Computed values

| compound | symmetry | system | method | remark | electronic heat capacity coefficient γ [mJ/(mol K²)] | lab value |
|---|---|---|---|---|---|---|
| CoCu2 | #187 | - | PBEsol+DMFT | - | 32.19 | - |
| Fe8Li3ZnGe4 | #139 | - | PBEsol+DMFT | - | 270.1 | - |
| La2CoPtGe4 (0 1 0) | #38 | film thickness 6.4 Å | PBEsol+DMFT | - | 24.576 | - |
| anti-CdI2-type dititanium monoxide (Ti2O) | - | - | PBEsol+DMFT | - | 3.030 | - |
| MgZrIrCo | #131 | - | PBEsol+DMFT | - | 2.524 | - |
| Sc5Nb2O12 | C2/m | -1% biaxial strain in the (100) plane | PBEsol+DMFT | - | 2.91 | - |
| FeS2I | C2/m | +4.5% biaxial strain in the (001) plane, other dimensions held | PBEsol+DMFT | - | 15.564 | - |
| PtPdSe3S | C2/m | P-1 order with 46% unlike pairs | PBEsol+DMFT | - | 3.618 | - |
| AgRh3Ni5 | Fmm2 | - | PBEsol+DMFT | - | 87.417 | - |
| MnAgZn (1 0 0) | #129 | film thickness 4.2 Å | PBEsol+DMFT | doubtful: the cell's symmetry or starting geometry may have kept it from a lower structure | 19.752 | - |
| L12 PtNi3 | - | - | PBEsol+DMFT | - | 38.636 | - |
| Y2RuPtZn | #44 | - | PBEsol+DMFT | - | 6.540 | - |
| B2 MoW | #221 | - | PBEsol+DMFT | - | 2.906 | - |
| MgNi | #123 | - | PBEsol+DMFT | - | 2.834 | - |
| NbNi4Al5 | #123 | - | PBEsol+DMFT | - | 9.58 | - |
| Ta3TiC4 (1 0 0) | #139 | film thickness 4.4 Å | PBEsol+DMFT | - | 10.184 | - |
| V2Fe3Al | #123 | - | PBEsol+DMFT | - | 29.004 | - |
| HfVW2N2 | #38 | - | PBEsol+DMFT | - | 8.754 | - |
| Zr3Fe2Ir | P4/mmm | (110) surface, 6.8 Å film | PBEsol+DMFT | - | 41.442 | - |
| Ta2Ir3Co3 | #6 | at the lattice parameters of Mo2Ir3Co3 | PBEsol+DMFT | - | 14.784 | - |
| NbBSe | #166 | +1.5% uniaxial deformation along [1-100] | PBEsol+DMFT | - | 1.866 | - |
| Ti3In2 | - | (10-11) surface slab, parent-cubic {411} orientation, thickness of about 8 Å, with replacement of the outermost indium by thallium | PBEsol+DMFT | - | 22.230 | - |
| B2 rhodium aluminide (RhAl) | - | - | PBEsol+DMFT | - | 1.184 | - |
| dicobalt boride (Co2B) | #140 | (001) biaxial strain, ε = +1.6% | PBEsol+DMFT | - | 34.86 | unstrained Co2B (I4/mcm): Sommerfeld coefficient = 13.401 mJ/(mol K²) |